Computed values

We ran r²SCAN on VPtS4 (P2/m) (remark: another spin order may be lower) and found that its magnetic moment per formula unit is 1.15 μB.